TaMo$_{2}$ in I4/mmm, #139; r²SCAN; width of hyperbolic range 0.00 eV; mean interband ε2 from 800 to 2500 nm 37
TmNiGa in Pnma, #62; r²SCAN; width of hyperbolic range 0.00 eV; mean interband ε2 from 800 to 2500 nm 41
Sc$_{3}$AuZn$_{2}$ in P4/mmm, #123; r²SCAN; width of hyperbolic range 0.00 eV; mean interband ε2 from 800 to 2500 nm 23
SrCu$_{3}$Ga$_{2}$ in Cmcm, #63; r²SCAN; width of hyperbolic range 0.00 eV; mean interband ε2 from 800 to 2500 nm 38
HfCuBi in I4/mmm, #139; r2SCAN+rVV10; width of hyperbolic range 0.00 eV; mean interband ε2 from 800 to 2500 nm 36
Sc3S4 in I4/mmm; r²SCAN; width of hyperbolic range 0.16 eV; mean interband ε2 from 800 to 2500 nm 0.76
Mg14ZnBi in Amm2; r²SCAN; width of hyperbolic range 0.00 eV; mean interband ε2 from 800 to 2500 nm 85
BaAg$_{6}$Sn$_{6}$ in Immm, #71; r²SCAN; width of hyperbolic range 0.00 eV; mean interband ε2 from 800 to 2500 nm 52
ordered SrPt$_{2}$Sb$_{1.5}$As$_{0.5}$ in P$\bar{4}$m2, #115; r²SCAN; width of hyperbolic range 0.00 eV; mean interband ε2 from 800 to 2500 nm 33
Mg3CuGa12 in P4/mmm; r²SCAN; width of hyperbolic range 0.00 eV; mean interband ε2 from 800 to 2500 nm 106
Ir$_{2}$TiAl in I4/mmm, #139; r²SCAN; width of hyperbolic range 1.28 eV; mean interband ε2 from 800 to 2500 nm 3.9
Pd$_{2}$Ag in I4/mmm, #139; r²SCAN; width of hyperbolic range 0.00 eV; mean interband ε2 from 800 to 2500 nm 37
Ni3AlSi in C2/m; r²SCAN; width of hyperbolic range 0.00 eV; mean interband ε2 from 800 to 2500 nm 29
Ta$_{6}$VOs in I4/mmm, #139; r²SCAN; width of hyperbolic range 0.00 eV; mean interband ε2 from 800 to 2500 nm 39
La$_{2}$ZnAl in Pmm2, #25; r²SCAN; width of hyperbolic range 0.00 eV; mean interband ε2 from 800 to 2500 nm 41
Sr2Rh2CuGe3 in Amm2; r²SCAN; width of hyperbolic range 0.00 eV; mean interband ε2 from 800 to 2500 nm 24
LaPd in Pnma, #62; r²SCAN; width of hyperbolic range 0.00 eV; mean interband ε2 from 800 to 2500 nm 33
Y$_{3}$Pd$_{2}$Ge$_{4}$ in C2/m, #12; r²SCAN; width of hyperbolic range 0.00 eV; mean interband ε2 from 800 to 2500 nm 30
Y$_{2}$Cu$_{2}$Zn in Immm, #71; r²SCAN; width of hyperbolic range 0.00 eV; mean interband ε2 from 800 to 2500 nm 47
SrAgAl in Pnma; r²SCAN; width of hyperbolic range 0.00 eV; mean interband ε2 from 800 to 2500 nm 38
BaCa$_{2}$IrO$_{5}$ in Immm, #71; r²SCAN; width of hyperbolic range 1.64 eV; mean interband ε2 from 800 to 2500 nm 0.48
Cu$_{4}$Au$_{3}$Ga$_{2}$ in C2/m, #12; r²SCAN; width of hyperbolic range 0.00 eV; mean interband ε2 from 800 to 2500 nm 36
Mg$_{4}$RhAu$_{2}$ in R$\bar{3}$m, #166; r²SCAN; width of hyperbolic range 0.00 eV; mean interband ε2 from 800 to 2500 nm 32
NiAuSn$_{2}$ in Pmmn, #59; r²SCAN; width of hyperbolic range 0.00 eV; mean interband ε2 from 800 to 2500 nm 47
Ca2AgAu2 in Immm; r²SCAN; width of hyperbolic range 0.00 eV; mean interband ε2 from 800 to 2500 nm 26
La$_{2}$Rh$_{3}$PtSi$_{4}$ in P$\bar{4}$m2, #115; r²SCAN; width of hyperbolic range 0.00 eV; mean interband ε2 from 800 to 2500 nm 38
Zr$_{6}$NbZn in Fmmm, #69; r²SCAN; width of hyperbolic range 0.00 eV; mean interband ε2 from 800 to 2500 nm 60
Cu$_{8}$AuZn$_{4}$ in Pmm2, #25; r²SCAN; width of hyperbolic range 0.00 eV; mean interband ε2 from 800 to 2500 nm 37
Y$_{3}$Sc$_{4}$Pd$_{4}$ in Immm, #71; r²SCAN; width of hyperbolic range 0.00 eV; mean interband ε2 from 800 to 2500 nm 31
SrPdP in P$\bar{6}$m2, #187; r²SCAN; width of hyperbolic range 0.52 eV; mean interband ε2 from 800 to 2500 nm 7.7
Cu$_{2}$Zn in I4$_{1}$/amd, #141; r²SCAN; width of hyperbolic range 0.00 eV; mean interband ε2 from 800 to 2500 nm 11
YbIrIn$_{5}$ in P4/mmm, #123; r²SCAN; width of hyperbolic range 0.00 eV; mean interband ε2 from 800 to 2500 nm 36